Calculated properties

Q: What does r2SCAN+U+rVV10 give for MnNa2RbI6 (P1)?
A: The saturation magnetization is 0.12 T and the spin polarization of the density of states at the Fermi level is 95 %.

Task: estimate the r2SCAN meta-GGA result for Pt2NiV (P4/mmm).
Answer: saturation magnetization 0.25 T and spin polarization of the density of states at the Fermi level 90 %